Simulation summary

We ran r2SCAN+rVV10 on Cs3Cu2I5 (space group Pnma) and found that its cesium 5p occupation number per atom is 6.0, its centre of gravity of the occupied Cs 5p states with respect to the top of the valence band is -8.32 eV, its copper 3d occupation number per atom is 9.9, its centre of gravity of the occupied Cu 3d states with respect to the top of the valence band is -1.19 eV, its iodine 5p occupation number per atom is 5.6 and its centre of gravity of the occupied I 5p states with respect to the top of the valence band is -2.30 eV.

When Tl2SrInCl5 (space group Cmc21) is calculated with r2SCAN+rVV10, the chlorine 3p occupation number per atom is 5.6 and the centre of gravity of the occupied Cl 3p states with respect to the top of the valence band is -2.37 eV.

When BaCuPaS4 (space group P21/m) is calculated with r2SCAN, the barium 5p occupation number per atom is 6.0, the centre of gravity of the occupied Ba 5p states with respect to the top of the valence band is -13.24 eV, the copper 3d occupation number per atom is 9.6, the centre of gravity of the occupied Cu 3d states with respect to the top of the valence band is -2.48 eV, the protactinium 6d occupation number per atom is 2.7 and the protactinium 5f occupation number per atom is 1.7.

When Co2CaGe2 (space group P4/nmm) is calculated with r2SCAN, the cobalt 3d occupation number per atom is 8.0, the normalized first moment of the occupied Co 3d projected density of states about EF is -1.76 eV, the germanium 4s occupation number per atom is 1.5, the normalized first moment of the occupied Ge 4s projected density of states about EF is -9.00 eV, the germanium 4p occupation number per atom is 3.2 and the normalized first moment of the occupied Ge 4p projected density of states about EF is -3.32 eV.

When PaTlCs2Br8 (space group P2/m) is calculated with r2SCAN+rVV10, the protactinium 5f occupation number per atom is 1.6, the centre of gravity of the occupied Pa 5f states with respect to the top of the valence band is -2.48 eV, the bromine 4p occupation number per atom is 5.3 and the centre of gravity of the occupied Br 4p states with respect to the top of the valence band is -2.27 eV.

We ran r2SCAN on TaTiC2 (space group P4/mmm) and found that its titanium 3d occupation number per atom is 2.7, its normalized first moment of the occupied Ti 3d projected density of states about EF is -3.76 eV, its tantalum 5d occupation number per atom is 3.7, its carbon 2p occupation number per atom is 3.4 and its normalized first moment of the occupied C 2p projected density of states about EF is -4.23 eV.

We ran r2SCAN on Fe5Rh (space group P4/mmm) and found that its iron 3d occupation number per atom is 6.7, its normalized first moment of the occupied Fe 3d projected density of states about EF is -2.59 eV, its rhodium 4d occupation number per atom is 8.4 and its normalized first moment of the occupied Rh 4d projected density of states about EF is -2.97 eV.

We ran r2SCAN on ZnCe6Si2S14 (space group P3) and found that its cerium 5d occupation number per atom is 1.7, its cerium 4f occupation number per atom is 1.2, its centre of gravity of the occupied Ce 4f states with respect to the top of the valence band is -0.29 eV, its zinc 3d occupation number per atom is 10, its centre of gravity of the occupied Zn 3d states with respect to the top of the valence band is -7.31 eV and its silicon 3p occupation number per atom is 2.1.

We ran r2SCAN+U+rVV10 on V3SeBr7 (space group Cm) and found that its vanadium 3d occupation number per atom is 3.5, its centre of gravity of the occupied V 3d states with respect to the top of the valence band is -1.85 eV, its selenium 4p occupation number per atom is 4.6, its centre of gravity of the occupied Se 4p states with respect to the top of the valence band is -1.82 eV, its bromine 4p occupation number per atom is 5.4 and its centre of gravity of the occupied Br 4p states with respect to the top of the valence band is -2.67 eV.

When Ag3Zn4Al2 (space group C2/m) is calculated with r2SCAN, the silver 4d occupation number per atom is 9.8, the normalized first moment of the occupied Ag 4d projected density of states about EF is -5.86 eV, the zinc 3d occupation number per atom is 10, the normalized first moment of the occupied Zn 3d projected density of states about EF is -8.02 eV, the aluminum 3p occupation number per atom is 2.9 and the normalized first moment of the occupied Al 3p projected density of states about EF is -4.06 eV.

When ordered YNi2Ga1.5Al0.5 (space group P-4m2) is calculated with r2SCAN, the yttrium 4d occupation number per atom is 2.0, the normalized first moment of the occupied Y 4d projected density of states about EF is -2.53 eV, the nickel 3d occupation number per atom is 8.9, the normalized first moment of the occupied Ni 3d projected density of states about EF is -2.00 eV, the gallium 4s occupation number per atom is 1.2 and the normalized first moment of the occupied Ga 4s projected density of states about EF is -6.92 eV.

We ran r2SCAN+U on MoGd3O7 (space group Pnma) and found that its oxygen 2p occupation number per atom is 4.9 and its centre of gravity of the occupied O 2p states with respect to the top of the valence band is -3.24 eV.

When C16H28Co2N2O22P4 (space group P-1) is calculated with r2SCAN+rVV10, the carbon 2p occupation number per atom is 2.5, the centre of gravity of the occupied C 2p states with respect to the top of the valence band is -6.47 eV, the phosphorus 3p occupation number per atom is 1.3, the centre of gravity of the occupied P 3p states with respect to the top of the valence band is -7.06 eV, the oxygen 2p occupation number per atom is 4.9 and the centre of gravity of the occupied O 2p states with respect to the top of the valence band is -5.09 eV.

When InNbTa2 (space group P4/mmm) is calculated with r2SCAN, the indium 5p occupation number per atom is 2.5 and the normalized first moment of the occupied In 5p projected density of states about EF is -3.04 eV.